LaNbGe3 (#194)
functional: r2SCAN+rVV10
average interband ε2 from 800 to 2500 nm: 20.8
mean absorption cross section per unit volume of a small sphere in water at wavelengths from 700 to 1350 nm: 4.3 μm² per μm³
mean absorption cross section per unit volume of a small sphere in water at wavelengths from 400 to 700 nm: 9.0 μm² per μm³